r2SCAN shifted to the HSE06 gap run on SrCaCdF6 (space group P-31c) finished: RI (long-wavelength limit) = 1.44, high-frequency relative permittivity = 2.07, RI at 589 nm = 1.45, long-wavelength birefringence = 0.022, double refraction for 589 nm light = 0.022, V-number = 87
r2SCAN+rVV10 shifted to the HSE06 gap run on FrLiPbS2 (space group C2/m) finished: RI (long-wavelength limit) = 2.23, high-frequency relative permittivity = 4.99, RI at 589 nm = 2.40, long-wavelength birefringence = 0.041, double refraction for 589 nm light = 0.083, photon energy at which the direct absorption coefficient reaches 1 μm⁻¹ = 2.58 eV